r2SCAN+rVV10 run on Sc4Bi3Te (space group Cmmm) finished: ħω_p = 3.34 eV, √⟨v_F²⟩ = 5.96 ×10⁵ m/s, bulk resistivity × electron mean free path = 26.5 ×10⁻¹⁶ Ω m², minimum plasma frequency = 3.31 eV, maximum plasma frequency = 3.37 eV, product of bulk resistivity and mean free path (ρ0λ) along the optimal axis = 26.1 ×10⁻¹⁶ Ω m²
HSE06 + SOC run on Ag₂As₃ (space group C2/m), positive charge carriers (holes) finished: Seebeck coefficient α for a doping density of 1e+18/cm³ at 600 K = 645 μV/K, Seebeck coefficient α for a doping density of 1e+19/cm³ at 600 K = 467 μV/K, Seebeck coefficient α for a doping density of 1e+20/cm³ at 600 K = 271 μV/K, Seebeck coefficient α for a doping density of 1e+21/cm³ at 600 K = 94 μV/K
DFT-HSE06 run on C₉H₁₁ClCuN₆(100) surface (space group Pmn2₁), H termination above H, CN, 2 C, 2 H, N and CuC₃N₂H₃Cl, from the bulk band edges finished: surface electron affinity χ = -0.5 eV
r2SCAN with HSE06 band edges run on Ga3Si on amorphous HfSiO4 (remark: a learned potential made the glass; doubtful) finished: hole barrier height = 4.586 eV
r2SCAN+rVV10 run on Zn₂(TeO₃)Cl₂ (space group Pccn) finished: m*h,∥c = 1.2 m_e, mh* (∥ b) = 5.3 m_e, mh* (∥ a) = 7.0 m_e
DFT-r2SCAN run on Ti₄CuAuN₂ (space group P6̄m2) finished: (ρλ)_max (worst transport axis) = 49.6 ×10⁻¹⁶ Ω m²
DFT-r2SCAN run on Ca₆PdAg₅ (space group Cmmm) finished: C44 = 20.7 GPa, C55 = 20.3 GPa, C66 = 13.5 GPa
HSE06+D3 run on rhombohedral Sb₂Te₃, +2.4% shear strain between [11-20] and [1-100] finished: mean nearest-neighbour (NN) spacing = 3.003 Å, minimum first-shell distance around Te = 2.969 Å, distance from Te to its farthest first-shell neighbor = 3.152 Å
DFT-r2SCAN run on pseudowollastonite-type BaGeO3 (space group C2/c), at 600 K finished: lattice contribution to the thermal conductivity = 1.3 W m-1 K-1, κL (isotopically pure) = 1.3 W m-1 K-1, lattice thermal conductivity of a polycrystal with 100 nm grains = 1.1 W m-1 K-1, thermal diffusivity due to phonons = 0.63 mm²/s, isochoric volumetric heat capacity = 2.10 MJ/(m³ K), heat-capacity-weighted anharmonic linewidth (% of frequency) = 6.8
DFT-PBEsol run on Pr2CoCu3B4 (space group C222) (remark: doubtful: the cell and its end members may not have kept one structure) finished: formation energy referenced to the I4/mmm phases of PrCo₂B₂ and PrCu₂B₂ = 133.1 meV/atom
DFT-r2SCAN run on Rb₅Rh₂O₆ (space group C2/c) finished: electric field gradient (EFG) Vzz at rhodium nuclei = -8.84 ×10²¹ V/m², ηQ(Rh) = 0.44
DFT-r2SCAN run on MnPd₆Zn₅ (space group Cmmm) finished: largest sphere-integrated spin magnetic moment = 4.13 Bohr magnetons